First-principles data

crystal & space group & system & functional & remark & result & experimental value \\
\hline
Pd₅Mg₂GeSi₂ & P4/mbm & - & r²SCAN & - & cell volume per atom 16 Å³/atom & - \\
ordered WGe₀.₅Sn₁.₅ & Cm & applied [010]–[001] shear of +4.5% & rev-vdW-DF2 & - & electronic density of states near the Fermi level (within about 0.2 eV) 0.299 states/eV per atom & - \\
PaThRb₂Te₄ & P2/m & - & r²SCAN+rVV10 & - & net magnetization 0.0 μB/atom & - \\
UAl2 & Fd-3m & - & r²SCAN & - & minimum Al–Al interatomic distance 2.75 Å; nearest-neighbour bond length d(U–Al) 3.23 Å & - \\
CaMgAuGa & C2/m & - & r²SCAN & - & free-carrier plasma frequency 4.04 eV; root-mean-square Fermi velocity 5.88 ×10⁵ m/s; ρ_0 × λ 19.1 ×10⁻¹⁶ Ω m²; lowest Drude plasma frequency 3.75 eV; maximum plasma frequency 4.37 eV; best-axis ρλ 17.4 ×10⁻¹⁶ Ω m² & - \\
AlNa₅KAs₃ & C2/m & - & r²SCAN & - & density ρ 2.70 g/cm3; decomposition energy (negative if stable) 98 meV per atom; cohesive energy (E_coh) 2.38 eV/atom & - \\
AlRuY₂ & P4/mmm & - & r²SCAN & - & free-carrier plasma frequency 4.60 eV; root-mean-square Fermi velocity 6.23 ×10⁵ m/s; ρ_0 × λ 15.0 ×10⁻¹⁶ Ω m²; lowest Drude plasma frequency 4.51 eV; maximum plasma frequency 4.79 eV; best-axis ρλ 14.6 ×10⁻¹⁶ Ω m² & - \\
NpSrCs₂O₆ & Fm3̄m & - & r²SCAN & - & cell volume per atom 18 Å³/atom & - \\
AlZnAuNb & Pmmm & - & r²SCAN & - & free-carrier plasma frequency 4.51 eV; root-mean-square Fermi velocity 5.06 ×10⁵ m/s; ρ_0 × λ 13.7 ×10⁻¹⁶ Ω m²; lowest Drude plasma frequency 4.37 eV; maximum plasma frequency 4.63 eV; best-axis ρλ 12.2 ×10⁻¹⁶ Ω m² & - \\
UB2 & P6/mmm & (20-21) surface & r²SCAN & - & WF 3.3 eV & UB2 (P6/mmm): work function 3.3 eV (extrapolated to 0 K from linear high-temperature dependence) \\
Zr₃HfC₄ & Pm3̄m & - & PBEsol + spin-orbit coupling & - & electron-phonon coupling parameter λ_ep 0.16; proportion of the total e-ph coupling strength λ carried by the three lowest-lying branches 10 %; critical temperature for superconductivity 0.00 K; anisotropic superconducting transition temperature 0.00 K; renormalized Sommerfeld coefficient γ_0(1 + λ_ep) 2.8 mJ/(K² mol of formula units); Fermi-level density of states g(E_F) summed over spin 0.13 per eV per atom & - \\
rubidium hydrogen sulfate & Pc & Rbᵢ & HSE06 & further charges may be stable & (0/+1) charge transition level above the VBM 6.16 eV; (0/+1) charge transition level below the CBM 1.20 eV & - \\